DFT results

[hybrid DFT (HSE06)] a-Nb–O (28.6 at.% Nb and 71.4 at.% O), lithium interstitial defect (Li(i)), site average (remark: this method missed its lab check; a learned potential made the glass; only 1 of 6 sites gave a value): vertical defect level above Ev, charge state 0 to +1 = 3.34 eV, vertical charge transition level below the CBM, charge 0 to +1 = 1.00 eV
[hybrid DFT (HSE06)] a-Hf–Si–N–O (18.2 at.% Hf, 18.2 at.% Si, 18.2 at.% N and 45.5 at.% O), hafnium-site ruthenium (Ru(Hf)), site average (remark: this method missed its lab check in oxides; a learned potential made the glass): vertical defect level above Ev, charge state -1 to -2 = 4.00 eV, vertical charge transition level below the CBM, charge -1 to -2 = 0.38 eV, vertical defect level above Ev, charge state -2 to -1 = 1.89 eV, vertical charge transition level below the CBM, charge -2 to -1 = 2.49 eV
[hybrid DFT (HSE06)] a-La–Si–O (18.2 at.% La, 18.2 at.% Si and 63.6 at.% O), silicon-site platinum (Pt(Si)), site average (remark: this method missed its lab check; a learned potential made the glass): vertical defect level above Ev, charge state -1 to -2 = 3.86 eV, vertical charge transition level below the CBM, charge -1 to -2 = 1.98 eV, vertical defect level above Ev, charge state -2 to -1 = 1.21 eV, vertical charge transition level below the CBM, charge -2 to -1 = 4.63 eV, vertical defect level above Ev, charge state -3 to -2 = 1.91 eV, vertical charge transition level below the CBM, charge -3 to -2 = 3.92 eV
[hybrid DFT (HSE06)] a-La–O (40 at.% La and 60 at.% O), lanthanum-site iridium (Ir(La)), site average (remark: this method missed its lab check; a learned potential made the glass): vertical defect level above Ev, charge state -2 to -1 = 1.90 eV, vertical charge transition level below the CBM, charge -2 to -1 = 2.91 eV
[hybrid DFT (HSE06)] amorphous GeO2, Hf on Ge's site, mean over sites (remark: this method missed its lab check; a learned potential made the glass; only 1 of 6 sites gave a value): vertical defect level above Ev, charge state 0 to +1 = -0.36 eV, vertical charge transition level below the CBM, charge 0 to +1 = 5.56 eV
[hybrid DFT (HSE06)] amorphous HfO2, Pt on Hf's site, mean over sites (remark: this method missed its lab check; a learned potential made the glass): vertical defect level above Ev, charge state -1 to 0 = 0.73 eV, vertical charge transition level below the CBM, charge -1 to 0 = 4.89 eV, vertical defect level above Ev, charge state -1 to -2 = 3.92 eV, vertical charge transition level below the CBM, charge -1 to -2 = 1.69 eV, vertical defect level above Ev, charge state -2 to -1 = 0.92 eV, vertical charge transition level below the CBM, charge -2 to -1 = 4.69 eV
[hybrid DFT (HSE06)] amorphous ZrO2, interstitial Fe, mean over sites (remark: this method missed its lab check; a learned potential made the glass): vertical defect level above Ev, charge state +4 to +3 = 1.93 eV, vertical charge transition level below the CBM, charge +4 to +3 = 3.27 eV, vertical defect level above Ev, charge state +3 to +2 = 3.18 eV, vertical charge transition level below the CBM, charge +3 to +2 = 2.03 eV, vertical defect level above Ev, charge state +2 to +3 = 0.71 eV, vertical charge transition level below the CBM, charge +2 to +3 = 4.50 eV
[hybrid DFT (HSE06)] amorphous HfSiO4, Ca on Hf's site, mean over sites (remark: this method missed its lab check; a learned potential made the glass): vertical defect level above Ev, charge state -1 to -2 = 3.72 eV, vertical charge transition level below the CBM, charge -1 to -2 = 2.22 eV